Simulation summary

Within r2SCAN, orthorhombic GeIrO$_4$ [Pmma, orthorhombic] is found to have a calculated density of 9.06 g/cm^3, a ΔE vs. competing phases of 49 meV/atom, a cohesive energy of the solid of 5.06 eV atom⁻¹ and a DOS at the Fermi level of 0.24 per eV per atom.
Within r2SCAN, the (110) surface of monoclinic ZnMgSi$_2$O$_6$ [C2/c, monoclinic] (thickness t = 12.9 Å) is found to have a specific surface energy of 1.03 J/m².
monoclinic B$_2$SbAs [Cm, monoclinic] (+3% strain along the [100] axis, no transverse cell relaxation) was studied in r²SCAN-L, where its electron effective mass equals 0.30 mₑ.
PbZr0.75Sn0.25O3/La0.5Bi0.5ScO3 on BaSnO3(001) was studied in a dielectric-dependent hybrid+SOC, where its ΔE$_v$ (PbZr$_{0.75}$Sn$_{0.25}$O$_3$ relative to La$_{0.5}$Bi$_{0.5}$ScO$_3$) equals 0.014 eV, its calculated band gap of PbZr$_{0.75}$Sn$_{0.25}$O$_3$ equals 3.494 eV and its calculated band gap of La$_{0.5}$Bi$_{0.5}$ScO$_3$ equals 3.858 eV.
Within HSE06+SOC, mobile holes (h⁺) in rhombohedral AuAgF$_6$ [R$\bar{3}$, rhombohedral] is found to have a thermopower at 600 K for a doping level of 1e+18 cm⁻³ of 783 μV K⁻¹, a thermopower at 600 K for a doping level of 1e+19 cm⁻³ of 584 μV K⁻¹, a thermopower at 600 K for a doping level of 1e+20 cm⁻³ of 386 μV K⁻¹ and a thermopower at 600 K for a doping level of 1e+21 cm⁻³ of 190 μV K⁻¹.
Within r2SCAN, the (0001) surface of rhombohedral BiAgS$_2$ [R$\bar{3}$m, rhombohedral] (terminated by a half layer of Ag, with S beneath, from the bulk band edges) is found to have a surface electron affinity χ of 3.76 eV.
Within r2SCAN, tetragonal Rh$_2$CoSc$_3$ [P4/mmm, tetragonal] is found to have a D(E$_F$) of 0.31 per eV per atom.
As measured, SiSe2 (phase not stated) has a band gap of 2.4 eV. orthorhombic SiSe$_2$ was studied in vdW-DF3-opt2, where its calculated E$_{gap}$ equals 1.38 eV.
In experiments on Mo2ZrO8 (α, P-31c), the bulk modulus is 17 GPa. orthorhombic Mo$_2$ZrO$_8$ [Pmn2$_1$, orthorhombic] was studied in r2SCAN, where its B equals 54.8 GPa.
The (010) surface of orthorhombic CuGeNO [Pmc2$_1$, orthorhombic] (thickness t = 6.7 Å) was studied in HSE06+BSE, where its binding energy of the lowest zero-momentum exciton equals 1.052 eV and its optical gap (lowest bright exciton) equals 1.343 eV.
The (100) surface of tetragonal GaAg$_2$SrSi [I4mm, tetragonal] (thickness t = 4.4 Å) was studied in SOGGA, where its work function Φ equals 3.48 eV.
Within r2SCAN, the (001) surface of triclinic Ti$_6$BaO$_{13}$ [P$\bar{1}$, triclinic] (BaO-terminated, with 3 O beneath, from the bulk band edges) is found to have an E$_{vac}$ − E$_{VBM}$ of 6.71 eV.
Within HSE06+SOC, mobile holes (h⁺) in chalcopyrite SnBeP$_2$ is found to have a maximum PF/τ at 300 K with a Seebeck coefficient of at least 100 μV/K in magnitude of 9.5 ×10¹⁰ W/(m K² s).
Within r2SCAN, monoclinic PtCuAgO$_4$ [C2/m, monoclinic] (300 K) is found to have a frequency at which the normalised accumulated lattice thermal conductivity reaches 50% of 54 1/cm and a frequency at which the normalised accumulated lattice thermal conductivity reaches 90% of 201 1/cm.
trigonal Ni$_2$TiSi$_6$ [P$\bar{3}$m1, trigonal] (biaxially strained by -2% in the (0001) plane) was studied in LDA, where its DOS within ~0.2 eV of E$_F$ equals 0.389 states/eV per atom.
Within r2SCAN, tetragonal Pd$_2$Co$_3$ [I4/mmm, tetragonal] is found to have a calculated density of 10.21 g/cm^3, a ΔE vs. competing phases of 32 meV/atom, a cohesive energy of the solid of 4.46 eV atom⁻¹ and a DOS at the Fermi level of 0.95 per eV per atom.